MgGaAl (P-6m2) was studied in r²SCAN, where its worst-axis ρ_0λ equals 8.96 ×10⁻¹⁶ Ω m². scandium titanium nitride (Sc3Ti5N8) (R-3m) was studied in linear response in r2SCAN, where its dimensionless e-ph coupling constant equals 0.54. Within r2SCAN+rVV10, Tl2CuCl2F2 (Cmce) is found to have a calculated E_g (direct) of 1.24 eV and a bandgap calculated with spin–orbit coupling (SOC) of 1.14 eV. MgAs2O6 (P-31m) was studied in GGA-PBEsol (remark: without LO-TO splitting), where its ω_max(Γ) equals 726 cm⁻¹.